Computed values

Task: estimate the r²SCAN+rVV10 result for the (40-1) surface of Y2SnTe4 [C2/m] (ending in half a plane of Sn over Te, from the bulk band edges).
Answer: E_vac − E_VBM 4.66 eV

Q: What does r²SCAN+rVV10 give for a bilayer with PtO2 on top of HfS3?
A: The adhesion energy is 16.56 meV/Å², the interlayer separation is 3.004 Å and the interface dipole is 0.165 eV.

Task: estimate the r²SCAN result for HoMnGe [Pnma] (remark: 4f moments left out).
Answer: maximum atomic magnetic moment μ_max 3.76 μ_B, magnetization 0.00 T, Fermi-level spin polarization magnitude 0.00 % and energy advantage of parallel spin alignment over the best alternative arrangement -78 meV per magnetic atom

Task: estimate the r²SCAN with spin–orbit coupling result for holes in Na2HPO4 [#14] (remark: The holes are so heavy that they may hop rather than move in bands, which the calculation assumes).
Answer: thermoelectric power at 600 K and a carrier density of 1e+18 cm⁻³ 841 μV/K, thermoelectric power at 600 K and a carrier density of 1e+19 cm⁻³ 643 μV/K, thermoelectric power at 600 K and a carrier density of 1e+20 cm⁻³ 444 μV/K and thermoelectric power at 600 K and a carrier density of 1e+21 cm⁻³ 245 μV/K

Task: estimate the r²SCAN+rVV10 shifted to the HSE06 gap result for CrHg2Cs2Br4 [#139].
Answer: long-wavelength index of refraction 2.10, ε_inf 4.43, RI at 589 nm 2.32, long-wavelength Δn 0.277, birefringence value (Δn) at λ = 589 nm 0.571 and absorption threshold for vertical transitions at α = 1 μm⁻¹ 2.32 eV

Task: estimate the Stillinger-Weber (force field) result for HgCd3STe3 [#160].
Answer: lowest zone-centre optic mode frequency (negative when imaginary) 33.89 cm⁻¹

Q: What does r²SCAN+rVV10 give for C10H4O2S2 [#14]?
A: The stiffness matrix element C11 is 25.5 GPa, the stiffness matrix element C12 is 17.0 GPa, the stiffness matrix element C13 is 10.8 GPa, the stiffness matrix element C22 is 22.0 GPa, the stiffness matrix element C23 is 10.6 GPa and the stiffness matrix element C33 is 25.7 GPa.

Task: estimate the r²SCAN result for InTe-II.
Answer: E_form -0.39 eV/atom
When InTe (I4/mcm) is measured, the formation enthalpy is -17.2 kcal/mol (298 K).

Q: What does r²SCAN+rVV10 give for amorphous Sb20Se60Te20 (remark: a learned potential made the glass)?
A: The harmonic phonon specific heat at 500 K is 0.253 J/(g K) and the harmonic phonon specific heat at 600 K is 0.254 J/(g K).

Q: What does r²SCAN give for GaTa2V2Se8 [Imm2]?
A: The principal EFG component V_zz at the Ga site is -1.55 ×10²¹ V/m², the asymmetry parameter η of the Ga EFG tensor is 0.75, the abs(C_Q) for Ga is 6.39 MHz, the highest ν_NQR(Ga) is 3.48 MHz, the principal EFG component V_zz at the Ta site is 5.66 ×10²¹ V/m² and the asymmetry parameter η of the Ta EFG tensor is 0.77.

Task: estimate the PBEsol+DMFT at 600 K with a fixed double counting, paramagnetic result for Co2CaP2 [#164].
Answer: DMFT spectral gap in the paramagnetic state 0.0 eV, m*/m_band (DMFT) 1.32, DMFT electronic specific heat coefficient per formula unit 11.4 mJ/(mol K²), maximum instantaneous local moment along a single axis (DMFT) 1.40 μ_B and largest long-time local moment (z component, paramagnetic DMFT) 0.17 μ_B

Task: estimate the r²SCAN result for In4Au3Sr8N5 [#71].
Answer: N(E_F) 0.15 per eV per atom

Q: What does r²SCAN+U give for YCeNa2F8 [#119]?
A: The local magnetic moment on Ce is 0.95 μ_B.

Q: What does HSE06 give for C22H27CoO6Ti [#1]?
A: The calculated band gap E_g is 3.21 eV.

Q: What does HSE06 give for GaYO2S [#99]?
A: The second-order elastic constant C33 is 188.6 GPa, the second-order elastic constant C44 is 43.14 GPa, the Poisson's ratio (Voigt–Reuss–Hill average) is 0.280, the polycrystalline longitudinal sound velocity is 6.403 km/s, the polycrystalline transverse sound velocity is 3.538 km/s and the θ_D from elastic constants is 471.9 K.

Q: What does HSE06 give for Cd2Cu2Cs2Se3S [#8] (+1.5% strain applied along the [100] axis)?
A: The calculated band gap E_g is 2.82 eV.